Simulation summary

orthorhombic MoS6W2 [Cmcm] was studied in r²SCAN+D4, where its G equals 40 GPa and its elastic modulus (E) equals 97 GPa. tetragonal Cr2MnO6 [P42/mnm] was studied in r²SCAN+U, where its density ρ equals 5.00 g/cm3, its energy above the convex hull of competing phases equals 15 meV per atom and its DOS at E_F equals 0.09 per eV per atom. Se substituting for Te (site 3 of 7) in Cd5Hg2Te7 [Cm] (1 in 21) was studied in r²SCAN, where its energy of substitution equals -0.24 eV. Within GGA-PBEsol, orthorhombic ordered BaS0.25Se0.75 [Cmmm] (biaxially strained by +1.2% in the (100) plane) is found to have a lowest zone-centre optic mode frequency (negative when imaginary) of 53.98 cm^-1, a mean high-frequency relative permittivity of 5.331 and a zero-frequency electronic refractive index (directional average) of 2.309. Within PET-MAD-S 1.6+D3(BJ) (machine-learned potential), rhombohedral As2Bi3Ga2In3 [R3m] (remark: metallic, and in good metals electrons carry most of the heat; the lattice part leaves out scattering by electrons, so may be too high) is found to have a lowest zone-centre optic mode frequency (negative when imaginary) of 24.71 cm^-1, a mean phonon thermal conductivity κ_ph at a temperature of 300 K of 5.007 W/mK, a phonon thermal conductivity perpendicular to the c-axis at room temperature of 5.837 W/mK, a c-axis lattice thermal conductivity at room temperature of 3.347 W/mK and an isotopically pure lattice thermal conductivity κ_pure at room temperature, averaged over x, y and z of 5.018 W/mK. VMoF6 [R-3] (at 300 K) was studied in r²SCAN+U, where its lattice thermal conductivity along the a axis within a single 100 nm grain equals 6.1 W/mK, its phonon thermal conductivity in the b direction inside one 100 nm grain equals 6.1 W/mK and its intragranular κ_lat along the c axis (grain size 100 nm) equals 8.7 W/mK. triclinic F4SnZn [P1] was studied in r²SCAN (remark: without LO-TO splitting), where its highest optical phonon frequency at Γ equals 514 cm^-1. Within SCAN+rVV10, orthorhombic Al2AsS3Sc2 [Imm2] is found to have a volume per atom of 18.2 Å3/atom. Within MACE-MPA-0 (machine-learned potential), a neutral oxygen interstitial defect in trigonal Cd2HgSe6Zn3 [P3m1] (36-atom host supercell, chemical potentials taken from the elemental phases) is found to have a formation energy of -0.38 eV. Within HSE, tetragonal ordered Ga0.5Al0.5Sb [I-42d] is found to have a computed energy gap of 1.39 eV. Within r²SCAN, rhombohedral N8Sc3TaZr3 [R-3m] is found to have a 3d-projected electron count per Sc site in the occupied bands of 1.5, a centroid of the occupied Sc 3d PDOS (E_F = 0) of -3.89 eV, a 4d-projected electron count per Zr site in the occupied bands of 2.2, a centroid of the occupied Zr 4d PDOS (E_F = 0) of -4.40 eV, a 5d-projected electron count per Ta site in the occupied bands of 2.7 and a centroid of the occupied Ta 5d PDOS (E_F = 0) of -5.20 eV. Within r²SCAN, cubic CoFeHfIn [F-43m] is found to have a net spin moment of 0.00 μB/atom. Sr2Ag4GaSn3 [P-4m2] was studied in r²SCAN, where its elastic constant C11 equals 81.0 GPa, its elastic constant C12 equals 34.0 GPa, its elastic constant C13 equals 54.0 GPa, its elastic constant C33 equals 84.2 GPa, its elastic constant C44 equals 18.7 GPa and its elastic constant C66 equals 19.7 GPa. Within HSEsol, orthorhombic ordered Mg0.2Zn0.8S0.8Se0.2(100) surface [Imm2] (5.8 Å thin film) is found to have a surface electron affinity of 3.22 eV. Within r²SCAN+rVV10, the Bi(0001)–BiOCl monolayer interface is found to have an unrelaxed separation energy per unit area of 0.267 J m⁻², a sheet-to-surface distance of 2.955 Å, a contact work function of 4.137 eV and a vacuum level shift on adding the 2D layer of 0.338 eV. tetragonal AgFeZn4 [P4/mmm] was studied in r²SCAN, where its L* value equals 82, its a* coordinate in CIELAB color space equals 5, its b* coordinate in CIELAB colour space equals -3 and its CIELAB chroma equals 5. Within the study of doping limits (r²SCAN+rVV10, against HSE06's band edges), orthorhombic SSb2Te2 [Pnma] is found to have an n-type doping limit (E_CBM − E_F) of 0.18 eV, a p-type Fermi-level pinning energy above the valence-band maximum of -0.14 eV and a max(n-type doping limit below CBM, p-type doping limit above VBM) of 0.18 eV. trigonal Cs2F6Pa [P-3m1] was studied in r²SCAN+rVV10 (remark: the magnetic order is undecided), where its maximum local moment m_max equals 0.78 μB, its magnetisation μ_0M equals 0.06 T and its energy of the lowest non-ferromagnetic order relative to the ferromagnetic state equals 0.0 meV per magnetic atom. hexagonal GdPPd [P63/mmc] was studied in r²SCAN, where its electronic density of states at the Fermi level N(E_F) equals 0.28 per eV per atom. Within r²SCAN+U shifted to the HSE06 gap, KVPO4·H2O [Pmn21] is found to have an energy at which direct absorption first reaches 1 per micrometre of 4.70 eV, a computed offset of the absorption onset above the band gap of 1.00 eV, an energy at which direct absorption first reaches 10 per micrometre of 7.84 eV, an absorption coefficient at 589 nm from direct transitions of 0.00 per μm and an ideal solar conversion efficiency of a 0.5 micron thick PV cell without phonon-assisted absorption of 0.0 %. spinel MoNa2O4 was studied in r²SCAN, where its G equals 33 GPa and its elastic modulus (E) equals 85 GPa. orthorhombic B10Ca2Fe [Pbam] was studied in r²SCAN, where its volume per atom equals 10.2 Å3/atom. Within r²SCAN+rVV10, Y4CuTe3 [Cmmm] is found to have an Y–Cu nearest-neighbor distance of 2.85 Å and an Y–Te nearest-neighbor distance of 3.03 Å. Substitutional nitrogen on the selenium site in orthorhombic Ag2SSe2Sn [Cmc21] was studied in r²SCAN+rVV10 with HSE06 band edges (remark: further charges may be stable), where its acceptor ionization energy (0/-) equals 0.55 eV and its E_CBM - E(0/-) equals 0.26 eV.